DFT results

VNbO4 in Cmmm by PET-OMat-S (machine-learned potential) => unit cell volume 139.5 Å³, number of atoms in the cell 12
C (carbon) in Fd-3m by PET-OMAD-S (machine-learned potential) => unit cell volume (8 atoms) 44.91 Å³, volume per atom 5.614 Å³